Calculated properties

- non-crystalline O-Ga (40 at.% Ga, balance O), Ga-site Gd (Gd_{Ga}), mean over sites, Fermi level at the valence band's top, against hcp Gd and α-Ga: r2SCAN (remark: the same calculation in HSE06 failed its lab check; a learned potential made the glass) defect formation energy (q = +1) -3.15 eV, defect formation energy (q = 0) -3.16 eV
- NaCrTe2 (P-3m1): r2SCAN K0 39 GPa
- Ba2RhGa3 (P63/mmc): r2SCAN average Ba Bader charge 1.11 e, average Rh Bader charge -1.02 e, average Ga Bader charge -0.40 e
- NaLi2VSe4 (I-42m): HSE06 theoretical bandgap energy 1.90 eV
- ZrMnSi2(001) surface (Immm): r2SCAN surface energy per unit area 1.98 J/m²
- FeNi2Se4 (C2/m): optB86b-vdW (remark: doubtful: it includes the strain energy of another functional's geometry) formation energy -0.26 eV atom⁻¹
- NaSr3Ti2V2N8 (P4mm), double counting: following, bands: pbesol, kelvin: 600: PBEsol+DMFT at 600 K magnetic-ion contribution to the states at the poorer edge of the DMFT gap (0 if there is no gap or a wide band sets it) 0.00 %
- PbHg2S3 (Cc): AM05 (remark: doubtful: it includes the strain energy of another functional's geometry) formation energy -0.17 eV atom⁻¹
- La3Cu2Ag (P-3m1): r2SCAN bare Drude plasma energy 4.70 eV, lowest of the three principal unscreened plasma energies 4.48 eV, ħω of the lowest plasmon 10.86 eV, plasmonic figure of merit −ε′/ε″ at 633 nm 0.17, absorptance averaged over the solar spectrum in the opaque limit 41 %, daylight transmittance of a 10 nm film 30 %
- FePdPtTiO6 (Cccm): r2SCAN+U mass per unit volume 7.46 g/cm^3, energy relative to the most stable decomposition products 113 meV/atom
- Ru (0001)–baddeleyite-type ZrO2 (001) interface: r2SCAN+rVV10 separation between the metal and substrate slabs 1.67 angstrom
- Co3OF5 (P-1): r2SCAN+U Js 0.11 T
- Sr2Rh2Sn (Fdd2): r2SCAN hyperbolic bandwidth 0.00 eV, mean imaginary dielectric constant ε₂ due to interband transitions at wavelengths of 800 to 2500 nm 28
- ScWFe4 (F-43m): r2SCAN fractional change in magnetic moment per fractional change in volume 1.31, bulk modulus −V(∂P/∂V) 165 GPa
- RbKFe2I8 (C2/m): r2SCAN+U+rVV10 m*_DOS (electrons) 13 m0, Nc at 300 K 1.1e+21 cm^-3, separation between the lowest conduction band and the next one of the same spin 0.00 eV, effective hole mass 2.5 m0, m*_DOS,h 3.0 m0, NV (300 K) 1.3e+20 cm^-3
- VTi2Si3C6 (P3m1), +2% uniaxial strain along [11-20]: LDA density of states within about 0.4 eV of the Fermi energy 0.323 states/eV per atom
- NdNi4Cd (F-43m): r2SCAN intraband plasma frequency 3.20 eV, r.m.s. Fermi speed 3.62 ×10⁵ m/s, electrical resistivity times electron MFP 18.1 ×10⁻¹⁶ Ω m², spin polarization of the current -31 %
- amorphous Fe62B19Co19: r2SCAN (remark: a learned potential made the glass) dens. 7.58 g/cm^3
- KAl(BH4)4 (Fddd): r2SCAN 1s orbital population per H atom (occupied states) 1.0, band center ε_1s − E_VBM of occupied H states -2.30 eV
- EuHgSnS4 (Ama2): r2SCAN+rVV10 Pugh's ratio B/G 2.02, speed of sound (longitudinal) 3.52 km s⁻¹, transverse wave speed cT 1.92 km s⁻¹, average speed of sound 2.14 km s⁻¹, Debye temperature θD 218 K, minimum lattice thermal conductivity 0.48 W m-1 K-1
- zincblende ZnSe (F-43m): r2SCAN formation energy -0.85 eV atom⁻¹ [expt.: formation enthalpy = -163 kJ/mol (298 K)]
- Na2TlGdO4 (Fmmm): r2SCAN average electron effective mass 0.38 m0
- BaSi7P10 (P1), H at an interstitial site (H_{i}), in the growth that favours it most: r2SCAN with HSE06 band edges (remark: further charges may be stable) formation energy (charge +1, Fermi level at VBM) -0.07 eV, formation energy (charge -1, Fermi level at VBM) 2.62 eV
- Sc2Pt2GaGe3 (Cm): r2SCAN formation energy -0.80 eV atom⁻¹
- BaCo2(PO4)2·H2O (C2): r2SCAN+U ∂Eg/∂p -8.0 meV/GPa, theoretical hydrostatic deformation potential of the gap (dE_g/dlnV) 0.57 eV, fractional change in magnetic moment per fractional change in volume 0.01, bulk modulus −V(∂P/∂V) 71.1 GPa
- Sr3B2N4 (P212121): r2SCAN volume per atom 16.3 Å³/atom
- TiGeO3 (I4/m): r2SCAN+U+rVV10 mass per unit volume 4.09 g/cm^3
- HfVB4 (P6/mmm): r2SCAN 5d orbital population per Hf atom (occupied states) 3.0, normalized first moment of the occupied Hf 5d projected density of states about EF -4.55 eV, 3d orbital population per V atom (occupied states) 3.9, normalized first moment of the occupied V 3d projected density of states about EF -3.35 eV, 2p orbital population per B atom (occupied states) 2.5, normalized first moment of the occupied B 2p projected density of states about EF -5.86 eV
- CsRbHCl (R3m): LDA min. optical phonon freq. at Γ (imag. as negative) 58.22 cm⁻¹
- KAgYBr5 (C2/c): r2SCAN+SOC hole-band spin splitting 0.00 meV, k-linear spin-splitting coefficient of the valence band 0.00 eV Å, spin splitting ΔCB 0.00 meV, conduction-band spin-splitting constant α 0.00 eV Å
- SrAl2Te4 (I422), at 300 K: r2SCAN+rVV10 median phonon group velocity (heat-carrying modes, minimum-κ direction) 1.2 km s⁻¹, median τph (heat carriers, lowest-κ direction) 11 ps
- double perovskite Sr2ZnOsO6: HSE06 theoretical minimum vertical gap between the valence and conduction bands 0.48 eV